Pd3Ag2Zn (Cmmm, #65) was studied in r²SCAN, where its energy above hull equals 19 meV/atom, its cohesive energy equals 3.51 eV/atom, its states at Fermi level equals 0.21 per eV per atom, its unenhanced Sommerfeld coefficient equals 2.88 mJ/(mol K²) and its density equals 10.8 g/cm³.
Within r²SCAN, Sc9HfIn2 (P4/mmm) is found to have an energy above hull of 52 meV/atom, a cohesive energy of 4.15 eV/atom, a states at Fermi level of 0.74 per eV per atom, an unenhanced Sommerfeld coefficient of 20.9 mJ/(mol K²), a density of 4.79 g/cm³ and a formation energy with spin-orbit coupling of -0.205 eV/atom.